Simulation summary

compound; symmetry; functional; result
WHf15Zn16O48; R3, no. 146; HSE06; volume of the unit cell (hexagonal axes, 240 atoms) 2777 Å³
Ag6Au2As; Immm, no. 71; HSE06; volume of the unit cell (Z = 2) 319.5 Å³
MnZn3O4; Pm-3m, no. 221; rigid-ion Morse (force field); "volume of the unit cell 76.16 Å³; number of formula units Z 1"
BaSeO4; I41/amd, no. 141; PET-OMAD-S (machine-learned potential); "volume of the unit cell (Z = 4) 421.4 Å³; volume per atom 17.56 Å³"
Cu5Co3Ru2; P-6m2, no. 187; PBE; "volume of the unit cell 121.3 Å³; number of atoms in the cell 10"
Zn3Hg2MgO6; P3m1, no. 156; r2SCAN; "volume of the unit cell 161.0 Å³; number of atoms in the cell 12; volume per atom 13.41 Å³"
Ni6SiGe; R-3m; r2SCAN; "volume of the unit cell (hexagonal axes) 514.7 Å³; number of atoms in the cell 48"
InPO4; P3121, no. 152; SevenNet-0 (machine-learned potential); "volume of the unit cell 276.8 Å³; number of atoms in the cell 18"
CoWVTi; Imm2, no. 44; SevenNet-0 (machine-learned potential); "volume of the unit cell 111.1 Å³; number of formula units Z 2"
SnNiSrGe2; I4mm, no. 107; r2SCAN+rVV10; volume of the unit cell (Z = 2) 206.4 Å³
WNb3O8; P2/m, no. 10; PBE; "volume of the unit cell 142.5 Å³; number of atoms in the cell 12; volume per atom 11.87 Å³"
Pt8GeSi3; Pm; PET-OMat-S (machine-learned potential); volume of the unit cell (12 atoms) 183.3 Å³
AgCoZr4; P4/mmm, no. 123; r2SCAN+rVV10; "volume of the unit cell 118.5 Å³; number of formula units Z 1; volume per atom 19.75 Å³"
PtTe; R-3m; r2SCAN+D4; "volume of the unit cell (hexagonal axes) 276.4 Å³; number of atoms in the cell 12"
Hg3Cu; Fm-3m, no. 225; LDA; "volume of the unit cell (Z = 4) 294.1 Å³; volume per atom 18.38 Å³"
SbGaO3; Pcca; HSE06; "volume of the unit cell 269.7 Å³; number of formula units Z 4"